Simulation summary

Q: What does r2SCAN give for CdAlAsSe in R3m?
A: The hydrostatic charge constant (d$_h$) is 0.7 pC/N, the minimum principal piezoelectric strain coefficient for a field along the polar axis is -0.63 pC/N, the maximum shear piezoelectric coefficient is 2.4 pC/N and the largest squared coupling factor of the thickness-shear mode is 0.2 %.